At the r²SCAN with HSE06 band edges level, a Eu_Zn center in GeN4SiZn2 (P2_1, No. 4) (2a position with (x, y, z) = (0.08, 0, 0.37)) shows an emission FWHM at room temperature for hole capture in charge state 0 of 0.43 eV.
At the r²SCAN with HSE06 band edges level, a Mg_i center in m-O2Zr (remark: further charges may be stable) shows an emission FWHM at room temperature for hole capture in charge state +1 of 0.61 eV.
At the r²SCAN with HSE06 band edges level, a F_Se center in B4Ba2Se13 (P2_1/c, No. 14) (4e site (0.46, 0.23, 0.94)) shows a PL FWHM (300 K, electron capture, initial charge 0) of 0.44 eV.
At the r²SCAN with HSE06 band edges level, a V_Ir center in IrSSb (Pbca, No. 61) shows a PL FWHM (300 K, electron capture, initial charge 0) of 0.22 eV.
According to r²SCAN with HSE06 band edges, a Mn_Cu center in Ag3Cu3P2S8 (P1, No. 1) (1a position with (x, y, z) = (0.49, 0.86, 0.75)) has an emission FWHM at room temperature for hole capture in charge state 0 of 0.36 eV.
At the r²SCAN with HSE06 band edges level, a Cl_Se center in PRuSe (P2_1/c, No. 14) shows an emission FWHM at room temperature for hole capture in charge state 0 of 0.23 eV.
According to r²SCAN with HSE06 band edges, a V_Ca center in orthorhombic CaF2 has a PL FWHM (300 K, electron capture, initial charge -1) of 1.03 eV.
According to HSE06, a La_Si center in 4H-CSi (2a position with (x, y, z) = (0, 0, 0)) has a PL FWHM (300 K, electron capture, initial charge 0) of 0.45 eV.
According to r²SCAN with HSE06 band edges, a Zr_Dy center in Dy2S4Zn (Pnma, No. 62) (4a position with (x, y, z) = (0, 0, 0)) has an emission FWHM at room temperature for hole capture in charge state 0 of 0.37 eV.
According to r²SCAN+rVV10 with HSE06 band edges, a Se_Ge center in GeSSe (P2_1/c, No. 14) (remark: further charges may be stable) has a PL FWHM (300 K, electron capture, initial charge +2) of 0.38 eV.
At the r²SCAN with HSE06 band edges level, a Ti_Ta center in AlO4Ta (C2/m, No. 12) shows a PL FWHM (300 K, electron capture, initial charge 0) of 0.76 eV.
At the r²SCAN with HSE06 band edges level, a Li_Mg center in huanzalaite (MgO4W) (remark: further charges may be stable) shows a PL FWHM (300 K, electron capture, initial charge 0) of 0.71 eV.
According to DD-RSH-CAM, a Sb_Ga center in As7Ga8Sb (F-43m, No. 216) (16e site (0.62, 0.62, 0.62)) (remark: further charges may be stable) has an emission FWHM at room temperature for hole capture in charge state +1 of 0.24 eV.
According to r²SCAN with HSE06 band edges, Sr vacancy in Sr2Hf3O8 (C2/m) has a PL FWHM (300 K, electron capture, initial charge -1) of 0.74 eV.
At the r²SCAN with HSE06 band edges level, a Ni_Sc center in O6ScY3 (Cmc2_1, No. 36) shows an emission FWHM at room temperature for hole capture in charge state -2 of 0.68 eV.
According to r²SCAN+rVV10 with HSE06 band edges, N on O's site in PdSe2O5 (C2/c) (site 8f at 0.13 0.23 0.51) has an emission FWHM at room temperature for hole capture in charge state -1 of 0.38 eV.
According to r²SCAN with HSE06 band edges, O vacancy in Zr3SiO8 (I-42m) (site 8i at 0.2 0.2 0.42) has an emission FWHM at room temperature for hole capture in charge state 0 of 0.78 eV.
According to r²SCAN with HSE06 band edges, interstitial H in Mg2V2O7 (P-1) (remark: further charges may be stable) has an emission FWHM at room temperature for hole capture in charge state 0 of 0.74 eV.
According to r²SCAN with HSE06 band edges, a Mg_Lu center in pyrochlore Lu2O7Sn2 has a PL FWHM (300 K, electron capture, initial charge 0) of 0.63 eV.
According to r²SCAN+rVV10 with HSE06 band edges, a Mo_Sb center in Cl8CsH2Sb (P-1, No. 2) has a PL FWHM (300 K, electron capture, initial charge +1) of 0.41 eV.
According to r²SCAN with HSE06 band edges, a V_Si center in P4RuSi4 (P1, No. 1) (1a position with (x, y, z) = (0.84, 0.97, 0.69)) (remark: further charges may be stable) has an emission FWHM at room temperature for hole capture in charge state -1 of 0.25 eV.
At the r²SCAN+rVV10 with HSE06 band edges level, a V_Sn center in 2H-S2Sn (P-3m1, No. 164) (remark: further charges may be stable) shows a PL FWHM (300 K, electron capture, initial charge +2) of 0.43 eV.
According to r²SCAN with HSE06 band edges, an As_Ga center in AlAs8Ga7 (F-43m, No. 216) (4a position with (x, y, z) = (0, 0, 0)) (remark: further charges may be stable) has an emission FWHM at room temperature for hole capture in charge state 0 of 0.21 eV.
According to r²SCAN with HSE06 band edges, Mo on As's site in NaHf2(AsO4)3 (R-3c) has an emission FWHM at room temperature for hole capture in charge state 0 of 0.86 eV.
At the DD-RSH-CAM level, a Ta_Li center in ferroelectric LiNbO3 shows an emission FWHM at room temperature for hole capture in charge state +3 of 0.69 eV.
At the r²SCAN with HSE06 band edges level, N on S's site in olivine-type Mg2SiS4 (Pnma) (site 4c at 0.07 0.25 0.74) (remark: further charges may be stable) shows a PL FWHM (300 K, electron capture, initial charge 0) of 0.55 eV.
According to r²SCAN with HSE06 band edges, an Y_i center in La3O6Y (R-3, No. 148) (remark: further charges may be stable) has an emission FWHM at room temperature for hole capture in charge state +2 of 0.56 eV.
At the r²SCAN with HSE06 band edges level, a V_Si center in CdP2Si chalcopyrite shows a PL FWHM (300 K, electron capture, initial charge +2) of 0.38 eV.
According to r²SCAN with HSE06 band edges, a Mg_Lu center in M-type LuO4Ta (C2/c, No. 15) has a PL FWHM (300 K, electron capture, initial charge 0) of 0.73 eV.
According to r²SCAN with HSE06 band edges, a K_Ba center in BaF7P (P-1, No. 2) (remark: further charges may be stable) has a PL FWHM (300 K, electron capture, initial charge 0) of 1.01 eV.
At the r²SCAN with HSE06 band edges level, a V_F center in BaF6Sn (R-3, No. 148) shows an emission FWHM at room temperature for hole capture in charge state 0 of 0.88 eV.
At the r²SCAN with HSE06 band edges level, As on Cd's site in chalcopyrite CdSiAs2 (I-42d) shows an emission FWHM at room temperature for hole capture in charge state 0 of 0.34 eV.